Simulation summary

Within SevenNet-l3i5 (machine-learned potential), Hf2N2O (space group I4/mmm) is found to have a unit-cell volume of 174.5 Å³ and a number of formula units Z of 2.
Within r²SCAN+U+rVV10, Cu16Al16Si4O41 (space group Cm) is found to have a unit-cell volume (154 atoms) of 1602 Å³ and a volume per atom of 10.40 Å³.
Within PBE+D3, rock salt CaO (space group Fm-3m) is found to have a unit-cell volume of 111.7 Å³ and a number of formula units Z of 4.
C6H8I4Hg2N2 (space group P-1) was studied in r²SCAN+D3(BJ), where its unit-cell volume (22 atoms) equals 389.6 Å³.